## C4H4N4O2Zn(11-1) (P21/c), terminated by a half layer of O2H2 over N
r2SCAN+rVV10 results
surface energy: 0.39 J/m²

## Sc3Fe2Sn4 (C2/m)
r2SCAN results
mean Bader charge (Sc): 1.48 e
mean Bader charge (Fe): -0.28 e
mean Bader charge (Sn): -0.97 e

## SrPdTeO6 (P312), holes
HSE06+SOC results
Seebeck coefficient at 300 K (doping 1e+18 per cm³): 633 μV/K
Seebeck coefficient at 300 K (doping 1e+19 per cm³): 436 μV/K
Seebeck coefficient at 300 K (doping 1e+20 per cm³): 246 μV/K
Seebeck coefficient at 300 K (doping 1e+21 per cm³): 106 μV/K

## HfSnO3 (R-3), temperature: 300
Boltzmann equation in r2SCAN+rVV10 results
mean lattice thermal conductivity in r2SCAN with dispersion forces at 300 K: 10.0 W/(m K)
mean width of the phonons, as a share of their frequency, at 300 K by the Boltzmann equation in r2SCAN: 1.80 %
share of the lattice thermal conductivity that is tunnelling between modes at 300 K by the Boltzmann equation in r2SCAN: 2.00 %

## LiH4PCO3 (P21/c), ε_[010] = +1.2%, uniaxial
rVV10 results
remark: doubtful: the cell may not be fully relaxed
electron effective mass: 0.60 electron masses

## Al4SnS7 (Pmn21), at 600 K
r2SCAN results
lattice thermal conductivity (a): 1.5 W/(m K)
lattice thermal conductivity (b): 1.7 W/(m K)
lattice thermal conductivity (c): 2.3 W/(m K)

## BeAg2GeS4 (I-4)
PBEsol results
lowest optical phonon at the zone centre (negative if imaginary): 35.80 cm⁻¹
mean electronic relative permittivity: 7.847
mean lattice thermal conductivity at 300 K: 1.373 W/(m K)
lattice thermal conductivity across the c axis at 300 K: 1.511 W/(m K)
lattice thermal conductivity along the c axis at 300 K: 1.097 W/(m K)
mean lattice thermal conductivity at 300 K with a single isotope of each element: 1.379 W/(m K)

## Sb contact to Cd2SeTe(001)
r2SCAN results
interface energy: 0.661 J/m²

## NbMo2S3Te2Se (Cm)
HSE06+D3(BJ) results
remark: doubtful: it includes the strain energy of another functional's geometry
formation energy: -0.79 eV per atom

## NbAuAl (I4mm)
r2SCAN results
interband ε2 (0.5 eV): 30
interband ε2 (0.75 eV): 36
interband ε2 (1 eV): 31
interband ε2 (1.25 eV): 33
interband ε2 (1.5 eV): 30
interband ε2 (2 eV): 23

## CsRuO3(ClO3) (R-3m)
r2SCAN results
magnetic moment: 0.03 μB per atom

## NaLiPbGeBr6 (R3)
r2SCAN results
volume: 31.2 Å³ per atom

## zinc-blende AlP (F-43m), Be on Al's site
HSE06 results
transition level above valence band (0/-1): 0.14 eV
transition level below conduction band (0/-1): 2.15 eV

## GdIrGe (Pnma)
r2SCAN results
formation energy: -0.94 eV per atom

## Bi4O7 (P-1), +3% equibiaxial strain in (100)
PBEsol results
lowest optical phonon at the zone centre (negative if imaginary): 42.09 cm⁻¹

## CeRuIn (C2/m)
r2SCAN results
formation energy: -0.63 eV per atom

## Rb2Ba2O (P63/mmc), wavelength: 633, thickness: 10
r2SCAN results
contrast of the reflectance between polarisations at 633 nm: 14 points
mean absorption of a small sphere in water from 400 to 700 nm: 54.0 μm² per μm³
mean absorption of a small sphere in water from 700 to 1350 nm: 22.3 μm² per μm³
mean ε2 of the transitions between bands from 800 to 2500 nm: 14.1

## HoNiAl4 (Cmcm)
r2SCAN results
remark: metallic, and in good metals electrons carry most of the heat
bulk over shear modulus: 1.54
longitudinal sound speed: 5.93 km/s
transverse sound speed: 3.50 km/s
mean sound speed: 3.88 km/s
Debye temperature: 450 K
minimum lattice thermal conductivity: 1.1 W/(m K)

## Ir(111) on BaO(001) (rock salt structure)
r2SCAN+rVV10 with HSE06 band edges results
electron barrier: 1.90 eV

## CsCu2Br3 (Cmcm)
r2SCAN+rVV10 results
magnetic moment: 0.00 μB per atom

## La2Ir2Ge2C (C2/m)
r2SCAN results
reflectance (450 nm): 44 %
reflectance (550 nm): 45 %
reflectance (633 nm): 47 %
reflectance (650 nm): 46 %

## Nb2WReSe8 (Pmm2)
N12 results
density of states within about 0.4 eV of the Fermi level: 0.504 states/eV per atom
largest spin moment on one atom: 0.000 μB

## AgPdSbSe3 (P212121)
r2SCAN+rVV10 results
energy above hull: 22 meV/atom
cohesive energy: 3.36 eV/atom
density: 6.71 g/cm³
formation energy with spin-orbit coupling: -0.265 eV/atom

## HfCrN (P4/nmm), (100) surface, 4.6 Å film
PBEsol results
remark: doubtful
surface energy: 3.20 J/m²

## MgZnO2 (P3m1)
r2SCAN results
field gradient Vzz (Mg): 0.71 ×10²¹ V/m²
field gradient's asymmetry (Mg): 0.00
quadrupole coupling size (Mg): 3.41 MHz
highest NQR line (Mg): 1.02 MHz
field gradient Vzz (Zn): 0.182 ×10²¹ V/m²
field gradient's asymmetry (Zn): 0.00

## Ga2TeSe2 (I41md), N on the Te site (N_{Te})
r2SCAN+rVV10 with HSE06 band edges results
unpaired electrons (charge 0): 1
unpaired electrons (charge -1): 0.00

## MgTi5O10 (P21/m)
r2SCAN+U results
magnetic moment: 0.00 μB per atom

## KTlZnF4 (I4mm)
HSE06 results
computed least direct gap: 5.21 eV
computed band gap with spin-orbit coupling: 4.97 eV
computed least direct gap with spin-orbit coupling: 4.97 eV

## Mg14GaSn (P4/mmm)
r2SCAN results
formation energy: -0.04 eV per atom

## La2Mg16Al (R3m)
r2SCAN results
shear modulus: 34.6 GPa
Young's modulus: 81.1 GPa
Poisson ratio: 0.17
density: 2.50 g/cm³
hydrostatic bulk modulus: 41.2 GPa
universal anisotropy index: 0.04

## Zn2GeTe4 (I-42m), ε_[100] = +0.75%, uniaxial
PBEsol results
lowest optical phonon at the zone centre (negative if imaginary): 53.10 cm⁻¹

## Y3ZnIn2 (P4/mmm)
r2SCAN results
absorption of a small sphere in water (400 to 700 nm): 14 μm²/μm³
absorption of a small sphere in water (700 to 1350 nm): 3.9 μm²/μm³